Simulation summary

r2SCAN run on Nb5Pd4Si4 in I4/m finished: unit cell volume (26 atoms) = 401.4 Å³
r2SCAN run on SrIrZn₂Ga in #123 finished: unit cell volume (5 atoms) = 110.9 Å³